YB4 (space group P4/mbm), holes by HSE06 with spin–orbit coupling -> Seebeck coefficient at 900 K and a carrier concentration of 1e+18 cm⁻³ 3 μV K⁻¹, Seebeck coefficient at 900 K and a carrier concentration of 1e+19 cm⁻³ 3 μV K⁻¹, Seebeck coefficient at 900 K and a carrier concentration of 1e+20 cm⁻³ 4 μV K⁻¹, Seebeck coefficient at 900 K and a carrier concentration of 1e+21 cm⁻³ 12 μV K⁻¹
intermetallic LaScRh (space group P4/nmm, #129) by DFT (r2SCAN) -> 4d orbital population per Rh atom (occupied states) 8.3, normalized first moment of the occupied Rh 4d projected density of states about EF -2.76 eV
Sb2Te3 (0001)/cubic C (100), coincidence cell 2 by r2SCAN+rVV10 with HSE06 band edges -> valence band discontinuity ΔEv (positive if higher in Sb2Te3) 1.56 eV, conduction band discontinuity ΔEc (positive if higher in Sb2Te3) -3.53 eV
MnFe2Co3 (space group P-3m1) by DFT (r2SCAN) -> Ep,mid/Ep,max of the three principal plasma energies 0.87, solar absorptivity of a planar surface 42 %, daylight transmittance at a film thickness of 10 nm 20 %, LSPR quality factor −ε′/ε″ (λ = 633 nm) 0.00, reflectance at 633 nm 56 %, reflectance contrast between polarisations at 633 nm 4 points
potassium thallium bromide (K3Tl2Br5) (space group C2/m, #12) by hybrid DFT (HSE06) -> calculated direct band gap 4.45 eV, calculated SOC-corrected band gap 4.16 eV, calculated smallest direct gap including spin–orbit coupling (SOC) 4.16 eV
MgRhTeO6 (space group P-31c, #163) by hybrid DFT (HSE06) -> maximum magnitude of the atomic-sphere moment μ(Rh) 0.58 Bohr magnetons
intermetallic YZr2Bi (space group Cmcm, #63) by DFT (r2SCAN) (remark: the magnetic order is undecided) -> max. atomic moment 0.09 Bohr magnetons, magnetisation μ0M 0.03 T, absolute DOS spin polarization at EF 26 %, energy of the lowest non-ferromagnetic order relative to the ferromagnetic state 1 meV per magnetic atom
cesium molybdenum chloride (Cs3Mo2Cl9) (space group P63/mmc, #194), temperature: 300 K by r2SCAN+U+rVV10 -> 50% quantile of the κL-weighted phonon frequency distribution 23 cm^-1, 90% quantile of the κL-weighted phonon frequency distribution 53 cm^-1
MgGa2Bi (space group P4/mmm) by DFT (r2SCAN) -> imaginary part of the dielectric constant due to interband transitions at 0.5 eV 92, imaginary part of the dielectric constant due to interband transitions at 0.75 eV 65, imaginary part of the dielectric constant due to interband transitions at 1 eV 42, imaginary part of the dielectric constant due to interband transitions at 1.25 eV 36, imaginary part of the dielectric constant due to interband transitions at 1.5 eV 43, imaginary part of the dielectric constant due to interband transitions at 2 eV 31
Na2La(CO3)(PO4) (space group P21/m, #11) by DFT (r2SCAN) -> 5d orbital population per La atom (occupied states) 1.1, occupied La 5d band centre relative to the VBM -3.62 eV, 4f orbital population per La atom (occupied states) 0.2, occupied La 4f band centre relative to the VBM -2.36 eV, 2p orbital population per C atom (occupied states) 1.4, occupied C 2p band centre relative to the VBM -5.53 eV
scandium gallium oxide (ScGaO3) (space group R32, #155) by r2SCAN+D3(BJ)-ATM -> calculated band gap 4.7 eV
AgZn2Ga4 (space group P1) by DFT (r2SCAN) -> average partial charge on silver by Bader partitioning -0.29 e, average partial charge on zinc by Bader partitioning 0.02 e, average partial charge on gallium by Bader partitioning 0.06 e